Simulation summary

AlMg2 (space group C2/m); r2SCAN meta-GGA; ħω_p (intraband, unscreened): 7.90 eV; unscreened plasma energy (minimum over polarisation directions): 7.54 eV; lowest plasmon energy ħω_pl: 12.46 eV; Q_LSP (−ε′/ε″) at 633 nm: 2.4; total solar absorptance of an opaque surface: 11 %; light transmittance τ_v of a 10 nm layer: 17 %
InAu2La (space group P63/mmc); r2SCAN meta-GGA; ħω_p (intraband, unscreened): 4.80 eV; unscreened plasma energy (minimum over polarisation directions): 4.30 eV; lowest plasmon energy ħω_pl: 11.59 eV; Q_LSP (−ε′/ε″) at 633 nm: 0.35; total solar absorptance of an opaque surface: 38 %; light transmittance τ_v of a 10 nm layer: 40 %